DFT results

DFT-r2SCAN run on SmIr₂Si₂ [I4/mmm, tetragonal] finished: heat capacity at 50 K and constant volume = 30.5 J/(mol K), heat capacity at 100 K and constant volume = 65.5 J/(mol K), heat capacity at 200 K and constant volume = 99.0 J/(mol K), heat capacity at 298 K and constant volume = 111.5 J/(mol K), heat capacity at 600 K and constant volume = 121.0 J/(mol K), heat capacity at 1000 K and constant volume = 123.5 J/(mol K)